Calculated properties

r²SCAN with HSE06 band edges predicts that an O vacancy in BaSi<sub>2</sub>O<sub>2</sub>N<sub>2</sub> (Pbcn) (at the allowed chemical potentials that minimize its formation energy) (remark: further charges may be stable) has a formation energy in the +2 charge state with the Fermi level at the valence band maximum of -3.60 eV, a formation energy in the +1 charge state with the Fermi level at the valence band maximum of -1.54 eV and a formation energy in the 0 charge state with the Fermi level at the valence band maximum of 0.91 eV.

r²SCAN+rVV10 with HSE06 band edges gives F on Se's site in Bi4(P2Se6)3 (P-1) (site 2i at 0.17 0.78 0.3, in the growth that favours it most) (remark: further charges may be stable) a formation energy in the +1 charge state with the Fermi level at the valence band maximum of -0.42 eV and a formation energy in the -1 charge state with the Fermi level at the valence band maximum of 2.41 eV.